Formula & Space group & Functional & Superconducting temperature at other mu star (0.10) [K] & Superconducting temperature at other mu star (0.16) [K] \\
\hline
CuAgAu$_2$ & P4/mmm, no. 123 & PBEsol with spin–orbit coupling & 0.00 & 0.00 \\